DFT results

Ba$_{2}$SrAs$_{2}$ (space group P$\bar{3}$m1) was studied in r2SCAN+rVV10 shifted to the HSE06 gap, where its n$_{o}$(589 nm) equals 3.29 and its refractive index at 589 nm for light polarized along c equals 3.02.

Within r2SCAN+rVV10 shifted to the HSE06 gap, C$_{2}$P$_{4}$O$_{4}$S$_{4}$F$_{4}$ (space group P2/c) is found to have an index of refraction for 589 nm light polarized perpendicular to the bc-plane of 1.76, a refractive index at 589 nm for light polarized along c of 1.87 and a n$_{b}$(589 nm) of 1.89.